Computed values

Q: What does r2SCAN meta-GGA give for CaLaPt8Ga2 (P6/mmm)?
A: The g(EF) is 0.42 per eV per atom.

Task: estimate the r2SCAN meta-GGA result for FeTi3S6 (R-3).
Answer: g(EF) 0.35 per eV per atom

Q: What does r2SCAN+rVV10 give for Na3PaU2Se6 (C2/m)?
A: The g(EF) is 0.42 per eV per atom.

Task: estimate the r2SCAN meta-GGA result for Ta2WGa2 (P4/mbm).
Answer: g(EF) 0.27 per eV per atom